* Sr16WSi7O32 [P1]: r2SCAN0 unit cell volume 790.7 Å³, number of atoms in the cell 56, volume per atom 14.12 Å³
* Ti2N2O [Cmc21]: rSCAN unit-cell volume (20 atoms) 328.6 Å³
* Cr1 Cu1 F6 Rb1 [C2]: r2SCAN+U unit cell volume (Z = 4) 538.6 Å³, volume per atom 14.96 Å³
* Al1 Ga4 In1 P6 [P3m1]: r2SCAN+SOC cell volume 254.1 Å³, number of formula units Z 1
* Cu3 Ir2 Pt1 [P-6m2]: DFT-PBEsol unit cell volume 78.96 Å³, number of formula units Z 1
* Fe2 Ge2 Pd1 Pt1 [P4mm]: WC volume of the conventional unit cell 82.74 Å³, number of atoms in the cell 6, volume per atom 13.79 Å³
* Ba1 In2 O4 [P21/c]: revPBE cell volume V 879.8 Å³, number of atoms in the cell 56
* Ni1 Rh1 Y4 [C2/c]: r2SCAN+rVV10 cell volume V (24 atoms) 590.1 Å³
* FrPtF6 [R-3m]: DFT-r2SCAN (remark: doubtful: two programs disagree under PBEsol) cell volume (hexagonal axes, Z = 3) 456.9 Å³
* Ni1 Sb2 U1 [P4/nmm]: MACE-MPA-0 (machine-learned potential) cell volume (Z = 2) 172.6 Å³
* Au1 Pd3 W2 [Pmm2]: DFT-HSE06 cell volume (6 atoms) 90.57 Å³
* Ag1 Ga1 Sc1 [Amm2]: optPBE-vdW unit cell volume 113.0 Å³, number of formula units Z 2
* Al2 Ru1 [I4/mmm]: SCAN volume of the conventional unit cell (6 atoms) 81.29 Å³
* gamma-Co2Zn11: DFT-r2SCAN unit cell volume 690.0 Å³, number of atoms in the cell 52
* Al1 Ni5 [Cmmm]: rVV10 unit cell volume (Z = 2) 135.8 Å³
* Bi1 Hg1 K1 [P63/mmc]: DFT-HSE06 unit cell volume (Z = 2) 227.5 Å³
* Al5 Ga2 Sb7 [R3m]: DFT (LDA) unit cell volume (hexagonal axes, 42 atoms) 1198 Å³
* LiGaSiO4 [C2221]: DFT-r2SCAN cell volume (28 atoms) 332.9 Å³, volume per atom 11.89 Å³
* Ba2 Bi1 O6 Ta1 [C2/m]: r2SCAN0 unit cell volume (20 atoms) 310.6 Å³
* Mn3CoPtNi5 [Pm]: PET-OMat-S (machine-learned potential) unit cell volume (Z = 1) 121.9 Å³
* Mo1 Sn3 Ti4 [P-31m]: DFT-r2SCAN unit cell volume (Z = 2) 299.2 Å³
* As3 Ga4 P1 [Amm2]: DFT-PBEsol cell volume 351.9 Å³, number of formula units Z 2
* Ca1 Cu1 F6 [R-3]: DFT-r2SCAN volume of the unit cell (hexagonal axes) 309.4 Å³, number of formula units Z 3, volume per atom 12.89 Å³
* Rh1 Sn4 [Pmma]: DFT-r2SCAN unit cell volume (Z = 4) 487.0 Å³
* Bi1 Cu2 Ga4 [I4/mmm]: DFT-PBEsol unit-cell volume 506.8 Å³, number of atoms in the cell 28
* WC-type RuB: PET-OMat-S (machine-learned potential) unit cell volume 20.29 Å³, number of formula units Z 1
* Se3 Sn4 Te1 [Cmc21]: r2SCAN+rVV10 unit cell volume (32 atoms) 918.7 Å³, volume per atom 28.71 Å³
* La1 Lu1 O3 [Cmcm]: DFT-HSE06 unit cell volume 286.6 Å³, number of formula units Z 4, volume per atom 14.33 Å³
* N16 Zn23 [P1]: DFT-r2SCAN volume of the unit cell 454.0 Å³, number of atoms in the cell 39, volume per atom 11.64 Å³
* Al5 Ni1 Ti1 [P4/mmm]: EAM (force field) (remark: doubtful: it relaxed to a cell whose proportions differ from the given one's by over 8%) cell volume (7 atoms) 121.3 Å³, volume per atom 17.33 Å³
* Al1 As1 Cs1 H1 [P3m1]: TPSS unit cell volume (Z = 1) 99.93 Å³
* Cd1 Cl6 K1 Rb1 Sn1 [R3]: DFT (LDA) unit-cell volume (hexagonal axes) 839.0 Å³, number of atoms in the cell 30